Calculated properties

* Be<sub>2</sub>SnSiP<sub>4</sub> in No. 82, holes in the valence band: HSE06+SOC peak τ-scaled power factor σS²/τ at 300 K 10 ×10¹⁰ W/(m K² s), peak τ-scaled power factor σS²/τ at 600 K 37 ×10¹⁰ W/(m K² s), peak τ-scaled power factor σS²/τ at 900 K 73 ×10¹⁰ W/(m K² s)
* La3Tl3S3TeSe2 in Cm: r2SCAN average bond length from La to its 6 closest atoms 3.003 Å
* AgZrPO<sub>5</sub> in No. 15: HSE06+BSE binding energy of the first direct exciton 0.927 eV, lowest optically allowed excitonic transition energy 3.769 eV, refractive index at 589 nm including excitonic effects 1.958
* yttrium rhodium oxide Y<sub>5</sub>Rh<sub>2</sub>O<sub>12</sub> in No. 12: HSE06 magnitude of the largest Rh magnetic moment within atomic spheres 0.74 μ_B, magnitude of the largest O magnetic moment within atomic spheres 0.29 μ_B
* MgPt2In in I4/mmm: AM05+SOC (remark: doubtful: it includes the strain energy of another functional's geometry) formation energy from the elements -0.61 eV/atom
* intermetallic HfZrAl<sub>2</sub> in No. 38: r2SCAN ε<sub>2</sub>^inter(0.5 eV) 25, ε<sub>2</sub>^inter(0.75 eV) 25, ε<sub>2</sub>^inter(1 eV) 22, ε<sub>2</sub>^inter(1.25 eV) 18, ε<sub>2</sub>^inter(1.5 eV) 17, ε<sub>2</sub>^inter(2 eV) 16
* BaSrTiRuO<sub>6</sub> in No. 216: PBEsol+DMFT largest paramagnetic-state d-shell local moment at long times 1.559 μ_B, highest instantaneous on-site magnetic moment of the d electrons 1.992 μ_B
* scandium zinc antimonide Sc<sub>6</sub>ZnSb<sub>2</sub> in No. 189: r2SCAN ε<sub>2</sub>^inter(3 eV) 10, ε<sub>2</sub>^inter(5 eV) 7.0
* wurtzite ZnO, N interstitial (N<sub>i</sub>): r2SCAN with HSE06 band edges (remark: further charges may be stable) 0–0 transition energy for hole capture starting from charge state 0 1.96 eV, reorganization energy for hole capture by the q = 0 defect 0.86 eV, average phonon energy ⟨ħω⟩ for hole trapping at a defect of charge 0 80 meV, lower bound on the Huang–Rhys factor S for hole capture in charge state 0 10.7, classical barrier for nonradiative hole capture in charge state 0 0.36 eV, emission peak energy for radiative hole capture in charge state 0 1.11 eV
* diamond cubic Si, F interstitial next to Sn on a lattice site (F<sub>i</sub>–Sn<sub>Si</sub>): HSE06 total magnetic moment in charge state +1 0 μ_B, total magnetic moment in charge state -1 0 μ_B
* tetragonal BaSrTi<sub>2</sub>O<sub>6</sub>(110) [perovskite (100)] covered by cubic RbF(100): r2SCAN+rVV10 interfacial work of separation 1.71 J m-2, shortest distance across the interface 2.07 Å, interface dipole -2.65 eV
* W<sub>3</sub>TaS<sub>2</sub>Se<sub>4</sub>Te<sub>2</sub> in No. 156, P3m1 order with 8% unlike pairs: HSE06+D3(BJ) theoretical band-gap energy 0.00 eV
* Zn<sub>3</sub>STe<sub>2</sub> in No. 156: PBEsol ρ 5.358 g/cm^3, average nearest-neighbour interatomic distance 2.473 Å, lattice parameter along the a axis 4.126 Å, cell parameter along the c axis 20.33 Å, Zn-site bond length averaged over the 4 nearest neighbours 2.535 Å
* intermetallic SrLaMg<sub>2</sub>Rh in No. 123: r2SCAN ε<sub>2</sub>^inter(3 eV) 10, ε<sub>2</sub>^inter(5 eV) 4.6
* Ba3YIr2O9 in P63/mmc, 193Ir Mössbauer spectrum: r2SCAN Ir isomer shift relative to Ir metal -0.36 mm/s
* Ca2Sn3O8 in P63mc, at 600 K: r2SCAN heat-carrier mean free path (median) 18 nm, median velocity of the phonons responsible for heat conduction 2.7 km/s, median lifetime of heat-carrying phonons 5.9 ps
* potassium thallium palladium bromide KTlPdBr<sub>4</sub> in No. 47: r2SCAN+rVV10 E above hull 7 meV/atom, E<sub>coh</sub> 2.97 eV/atom, ρ 4.81 g/cm^3, E<sub>form</sub> (SOC) -0.988 eV/atom
* Tl2MgPu3O12 in C2/m: r2SCAN E above hull 103 meV/atom, E<sub>coh</sub> 5.00 eV/atom, ρ 7.30 g/cm^3, E<sub>form</sub> (SOC) -2.308 eV/atom
* Mn<sub>3</sub>GeC in No. 63: r2SCAN average net Bader charge per Mn atom 0.74 e, average net Bader charge per Ge atom -0.73 e, average net Bader charge per C atom -1.49 e
* C6H4AgN3O3 in P-1: r2SCAN+rVV10 average net Bader charge per Ag atom 0.69 e, average net Bader charge per C atom 0.94 e, average net Bader charge per O atom -1.23 e, average net Bader charge per N atom -1.29 e, average net Bader charge per H atom 0.31 e
* Tc<sub>2</sub>OBr<sub>2</sub>Cl<sub>4</sub> in No. 12: HSE06 theoretical smallest direct gap 1.67 eV
* lead rhodium plutonium oxide PbRhPuO<sub>6</sub> in No. 163: r2SCAN shifted to the HSE06 gap theoretical excess of the optical onset over the energy gap 0.11 eV, energy at which direct absorption first reaches 10 per micrometre 1.75 eV, absorption coefficient at 589 nm from direct transitions 19 per μm, theoretical maximum power conversion efficiency of a 0.5 μm thick solar cell from direct absorption 26.7 %
* intermetallic PdAg<sub>8</sub> in No. 139: r2SCAN Pd 4d orbital occupancy per atom 9.6, mean energy of the filled palladium 4d states measured from the Fermi level -2.16 eV, Ag 4d orbital occupancy per atom 9.9, mean energy of the filled silver 4d states measured from the Fermi level -4.67 eV
* PrAgAs2 in Pnma: r2SCAN bulk modulus B<sub>0</sub> 80 GPa
* intermetallic TaRh<sub>2</sub>Pd in No. 123: r2SCAN average net Bader charge per Ta atom 1.59 e, average net Bader charge per Rh atom -0.54 e, average net Bader charge per Pd atom -0.50 e
* lithium protactinium vanadium sulfide Li<sub>3</sub>PaV<sub>2</sub>S<sub>6</sub> in No. 12: r2SCAN shifted to the HSE06 gap n(589 nm, E ⊥ ab) 2.56, index of refraction along b at a wavelength of 589 nm 3.09, a-axis refractive index at 589 nm 3.10
* CH<sub>4</sub>NaO<sub>7</sub>P<sub>2</sub>Sm in No. 14: HSE06 (remark: 4f levels left out) theoretical band-gap energy 7.27 eV
* rubidium europium zinc selenide RbEuZnSe<sub>3</sub> in No. 63: r2SCAN+rVV10 Zn–Se nearest-neighbor distance 2.43 Å, Eu–Se nearest-neighbor distance 2.92 Å, Rb–Se nearest-neighbor distance 3.43 Å
* RbKAgAs in Ama2: r2SCAN+rVV10 abs(C<sub>Q</sub>) for As 51.1 MHz, highest NQR transition frequency for As 27.7 MHz
* CaFeP<sub>2</sub>O<sub>7</sub> in No. 14: r2SCAN+U P–O nearest-neighbor distance 1.52 Å, Fe–O nearest-neighbor distance 2.01 Å, Ca–O nearest-neighbor distance 2.36 Å
* ZrMn2Al10 in Cmcm: r2SCAN average net Bader charge per Zr atom 1.35 e, average net Bader charge per Al atom 0.44 e
* Ba5Sb3 in P63/mcm, neutral Sb vacancy, 32-atom cell: r2SCAN average outward breathing displacement of the defect's nearest neighbours 0.045 Å, maximum atomic displacement in the host lattice 0.221 Å